Computed values

Q: What does r²SCAN give for eta-carbide Ti3NiAl2C?
A: The electron occupation of the 3d subshell per titanium atom is 2.8, the DOS-weighted average of E − E_F over occupied Ti 3d states is -1.87 eV, the electron occupation of the 3d subshell per nickel atom is 8.8, the DOS-weighted average of E − E_F over occupied Ni 3d states is -2.25 eV, the electron occupation of the 3p subshell per aluminum atom is 2.6 and the DOS-weighted average of E − E_F over occupied Al 3p states is -3.00 eV.

Task: estimate the r²SCAN result for LaMgAg4 [F-43m].
Answer: electron occupation of the 5d subshell per lanthanum atom 2.6, DOS-weighted average of E − E_F over occupied La 5d states -2.18 eV, electron occupation of the 4f subshell per lanthanum atom 0.2, DOS-weighted average of E − E_F over occupied La 4f states -1.84 eV, electron occupation of the 4d subshell per silver atom 9.8 and DOS-weighted average of E − E_F over occupied Ag 4d states -4.97 eV

Task: estimate the r²SCAN result for Ba6SnNb4O18 [R-3m].
Answer: electron occupation of the 4d subshell per niobium atom 2.6, Nb 4d-band center vs. VBM (occupied states) -3.13 eV, electron occupation of the 2p subshell per oxygen atom 5.1 and O 2p-band center vs. VBM (occupied states) -1.76 eV

Q: What does r²SCAN give for Sr2Ag2Al [Fdd2]?
A: The electron occupation of the 4d subshell per silver atom is 9.9, the DOS-weighted average of E − E_F over occupied Ag 4d states is -5.21 eV, the electron occupation of the 3p subshell per aluminum atom is 3.2 and the DOS-weighted average of E − E_F over occupied Al 3p states is -1.81 eV.

Task: estimate the r²SCAN result for Ti3Ta2Nb7 [Immm].
Answer: electron occupation of the 3d subshell per titanium atom 2.8, DOS-weighted average of E − E_F over occupied Ti 3d states -1.22 eV, electron occupation of the 5d subshell per tantalum atom 4.0, DOS-weighted average of E − E_F over occupied Ta 5d states -1.59 eV, electron occupation of the 4d subshell per niobium atom 4.4 and DOS-weighted average of E − E_F over occupied Nb 4d states -1.61 eV

Q: What does r2SCAN+rVV10 give for C9H7ClN2O2 [P-1]?
A: The electron occupation of the 2p subshell per nitrogen atom is 2.7, the N 2p-band center vs. VBM (occupied states) is -6.75 eV, the electron occupation of the 3p subshell per chlorine atom is 5.1 and the Cl 3p-band center vs. VBM (occupied states) is -3.61 eV.

Task: estimate the r²SCAN result for LaAu2 [P6/mmm].
Answer: electron occupation of the 5d subshell per lanthanum atom 2.1, DOS-weighted average of E − E_F over occupied La 5d states -2.76 eV, electron occupation of the 4f subshell per lanthanum atom 0.2, DOS-weighted average of E − E_F over occupied La 4f states -2.24 eV, electron occupation of the 5d subshell per gold atom 9.6 and DOS-weighted average of E − E_F over occupied Au 5d states -4.68 eV

Task: estimate the r2SCAN+rVV10 result for Cs3TeF [Pm-3m].
Answer: electron occupation of the 2p subshell per fluorine atom 5.9 and F 2p-band center vs. VBM (occupied states) -4.05 eV

Q: What does r²SCAN give for CaMnFeC2 [I-4m2]?
A: The electron occupation of the 3d subshell per manganese atom is 5.8, the DOS-weighted average of E − E_F over occupied Mn 3d states is -3.16 eV, the electron occupation of the 3d subshell per iron atom is 6.8, the DOS-weighted average of E − E_F over occupied Fe 3d states is -2.69 eV, the electron occupation of the 2p subshell per carbon atom is 3.5 and the DOS-weighted average of E − E_F over occupied C 2p states is -4.41 eV.

Task: estimate the r²SCAN result for La8CoIn3 [P6_3mc].
Answer: electron occupation of the 5d subshell per lanthanum atom 2.2, DOS-weighted average of E − E_F over occupied La 5d states -1.45 eV, electron occupation of the 4f subshell per lanthanum atom 0.1, DOS-weighted average of E − E_F over occupied La 4f states -1.07 eV, electron occupation of the 3d subshell per cobalt atom 7.8 and DOS-weighted average of E − E_F over occupied Co 3d states -1.85 eV

Q: What does r²SCAN give for Sc2VAuN [P4/mmm]?
A: The electron occupation of the 3d subshell per scandium atom is 1.8, the DOS-weighted average of E − E_F over occupied Sc 3d states is -2.58 eV, the electron occupation of the 3d subshell per vanadium atom is 3.7, the DOS-weighted average of E − E_F over occupied V 3d states is -2.11 eV, the electron occupation of the 5d subshell per gold atom is 9.5 and the DOS-weighted average of E − E_F over occupied Au 5d states is -5.10 eV.

Task: estimate the r²SCAN result for Y2Zr4Zn3N3 [C2/c].
Answer: electron occupation of the 2p subshell per nitrogen atom 4.1 and DOS-weighted average of E − E_F over occupied N 2p states -4.65 eV